Calculated properties

formula, space group, case, functional, remark, trap level E_t − E_v (+3/+1) [eV], trap depth E_c − E_t (+3/+1) [eV]
quartz (silicon(IV) oxide), "P3₂21, No. 154", pair made of a F dopant on an O site and an O-site vacancy, DFT-HSE06, F_O–v_O(+3) may not be converged, 1.94, 5.84